Simulation summary

Compound & Symmetry & Method & Atomic volume [Å^3/atom] \\
\hline
C$_{10}$H$_{12}$O$_2$S$_4$W & P$\bar{1}$, No. 2 & r2SCAN+rVV10 & 12 \\